Formula	Space group	Functional	Result
Cd2 S1 Te1	Pna2_1, orthorhombic	r2SCAN+rVV10	unit-cell volume 471.2 Å³; number of formula units Z 4
Hg1 O2 Zn1	R3m, rhombohedral	GGA-PBEsol	unit-cell volume (hexagonal axes) 171.0 Å³; number of formula units Z 3
Cr1 Nb1 S2 Se2	P2/m, monoclinic	rev-vdW-DF2	unit-cell volume (6 atoms) 117.2 Å³
Hg1 Pb2 Se1 Te2	Imm2, orthorhombic	r2SCAN+rVV10	unit-cell volume (12 atoms) 362.8 Å³
Cs1 F6 Li1 Pb1	P312, trigonal	r²SCAN	unit-cell volume (9 atoms) 171.8 Å³
C6 Cs2 N9 Na1	P6_3/m, hexagonal	r²SCAN	unit-cell volume 626.4 Å³; number of formula units Z 2; volume per atom 17.40 Å³
C2 Hf4 Pd1	Cmcm, orthorhombic	r²SCAN	unit-cell volume 441.6 Å³; number of atoms in the cell 28
Ni1 Rh1 Sc1 Sn1	F-43m, cubic	PET-OMat-S (machine-learned potential)	unit-cell volume (Z = 4) 259.2 Å³
Al1 Ga1 Sb2	R3m, rhombohedral	r²SCAN	unit-cell volume (hexagonal axes) 349.9 Å³; number of formula units Z 3
Al1 Lu1 O1 Y2	P4/mmm, tetragonal	vdW-DF2	unit-cell volume (Z = 1) 110.0 Å³
Al1 Cu2	P-3m1, trigonal	r²SCAN	unit-cell volume (Z = 2) 73.98 Å³; volume per atom 12.33 Å³
Al1 Ca1 Li1 N2	P2_1/c, monoclinic	r²SCAN	unit-cell volume (Z = 4) 227.6 Å³
Ge1 Hf2 O8 Zr1	Pmm2, orthorhombic	SevenNet-0 (machine-learned potential)	unit-cell volume (Z = 1) 134.3 Å³
Li1 Na1 Se1	R-3m, rhombohedral	SCAN0	unit-cell volume (hexagonal axes, Z = 6) 363.2 Å³
Al3 In1 N3 Sb1	Pm, monoclinic	rMS-RPBEl	unit-cell volume 133.5 Å³; number of atoms in the cell 8
Fe4 P1	Pm-3m, cubic	LDA	unit-cell volume 63.90 Å³; number of atoms in the cell 5